HSE06 gives BaY₂NiO₅ (Immm) a Λ50 at room temperature (phonon BTE, HSE06) of 6.3 nm and a fractional four-phonon scattering rate Γ4/Γ_tot of heat-carrying phonons at room temperature from the HSE06 Boltzmann transport equation (BTE) of 14.7 %.